* diyttrium carbide electride: MS-B86bl unit-cell volume (hexagonal axes, Z = 3) 210.4 Å³
* CdAg (Pm-3m): SevenNet-0 (machine-learned potential) volume of the conventional unit cell (Z = 1) 39.31 Å³
* CaPaP2 (R-3m): r²SCAN unit-cell volume (hexagonal axes) 285.1 Å³, number of formula units Z 3
* Zr4P3O (Cmmm): r²SCAN unit cell volume 271.1 Å³, number of formula units Z 2
* AgScMoO5 (P6_3/mmc): r²SCAN unit-cell volume (Z = 6) 760.8 Å³
* RbInTe (Cmcm): r2SCAN+rVV10 unit-cell volume (Z = 4) 462.8 Å³
* CoPd2Ni5 (Cmmm): EAM (force field) volume of the conventional unit cell (16 atoms) 192.9 Å³
* cesium-I: r²SCAN cell volume (2 atoms) 247.2 Å³, volume per atom 123.6 Å³
* Sr2AgHg (Amm2): rev-vdW-DF2 unit cell volume (Z = 2) 260.2 Å³
* SnSi7C5Ge3 (Pm): PET-OMat-S (machine-learned potential) unit cell volume 230.7 Å³, number of formula units Z 1
* NdBiOS2 (P4/nmm): r2SCAN+rVV10 cell volume V 222.0 Å³, number of atoms in the cell 10
* Rb4O (I4/mmm): r2SCAN+rVV10 cell volume (10 atoms) 532.6 Å³
* Au2MgZnAs2 (P-4m2): GAM (remark: doubtful: it relaxed to a cell whose proportions differ from the given one's by over 8%) unit cell volume 131.2 Å³, number of atoms in the cell 6
* MgIn2Se4 (magnesium indium selenide) (Fd-3m): MACE-MPA-0 (machine-learned potential) volume of the unit cell (56 atoms) 1491 Å³
* Sc3Hf5N8 (R-3m): r²SCAN volume of the unit cell (hexagonal axes) 550.6 Å³, number of atoms in the cell 48
* YTaO4 (yttrium tantalate) (P4/nbm): GGA-PBEsol unit cell volume 142.9 Å³, number of formula units Z 2
* Ba6TiO8 (Fm-3m): PET-MAD-S 1.6+D3(BJ) (machine-learned potential) conventional cell volume (60 atoms) 1195 Å³, volume per atom 19.92 Å³
* CsTlCl3 (cesium thallium trichloride) (Fm-3m): GGA-PBEsol unit cell volume 1343 Å³, number of atoms in the cell 40
* hexagonal close-packed aluminum: PET-MAD-S 1.6 (machine-learned potential) unit cell volume (2 atoms) 32.01 Å³
* Ba2SrAl2MoO9 (P-3m1): r2SCAN+D3(BJ)-ATM unit cell volume 179.1 Å³, number of atoms in the cell 15, volume per atom 11.94 Å³
* Cs2AgGeCl5 (Cm): r²SCAN volume of the conventional unit cell (Z = 4) 1147 Å³
* HfTi2Ga4 (Immm): SCAN+rVV10 cell volume 225.3 Å³, number of atoms in the cell 14, volume per atom 16.09 Å³
* HfMoN2 (P-6m2): r²SCAN volume of the unit cell (Z = 1) 50.37 Å³
* Cs2ZnSiTe4 (P2/c): r2SCAN+rVV10 unit-cell volume (16 atoms) 625.1 Å³, volume per atom 39.07 Å³